{"compound": "triclinic Li₃As₄O₁₂(001) slab", "space_group": "P1̄", "method": "r2SCAN+rVV10", "depth of the valence band maximum below the vacuum level in semilocal DFT [eV]": 9.41, "surface electron affinity at the semilocal level [eV]": 8.56}
{"compound": "orthorhombic Rb₂CuAlAs₂(010) slab", "space_group": "Ibam", "method": "r2SCAN+rVV10", "depth of the valence band maximum below the vacuum level in semilocal DFT [eV]": 1.59, "surface electron affinity at the semilocal level [eV]": 0.76}
{"compound": "ZnAl2Te4", "space_group": "I-4", "system": "(100) surface, atoms: as cut", "method": "r2SCAN+rVV10", "depth of the valence band maximum below the vacuum level in semilocal DFT [eV]": 6.13, "surface electron affinity at the semilocal level [eV]": 4.23}